Simulation summary

* CoPtSi (space group F-43m), (110) surface, 5.8 Å film: PBEsol+DMFT largest lasting moment of a d shell in the paramagnet 1.054 μB, largest instantaneous moment of a d shell 1.558 μB, mass enhancement of the quasiparticles 4.428
* Cu₈Sn₃ (space group C2/m, No. 12), in the unit cell of Ag₈Sn₃: HSE06 calculated band gap 0.00 eV
* TiV₂Ir (space group F4̄3m, No. 216), 193Ir Mössbauer spectroscopy: r2SCAN isomer shift against Ir metal (Ir) 1.99 mm/s, quadrupole splitting (Ir) 0.00 mm/s
* C₉H₁₅NO₇ (space group Cc, No. 9): r2SCAN+rVV10 energy above hull 170 meV/atom, cohesive energy 4.59 eV/atom, density 1.59 g/cm³